Calculated properties

CaPtO3 (R-3) / r2SCAN+U / magnetic moment 0.00 μB/formula unit
LiFe2WO6 (lithium iron tungsten oxide) (Fdd2, no. 43) / r2SCAN+U / magnetic moment 0.00 μB/formula unit
intermetallic YFe3 (R-3m, no. 166) / r2SCAN+rVV10 / magnetic moment 6.4 μB/formula unit
intermetallic La6CoHg22 (Fm-3m, no. 225) / DFT (PBE) (remark: another spin order may be lower) / magnetic moment 1.07 μB/formula unit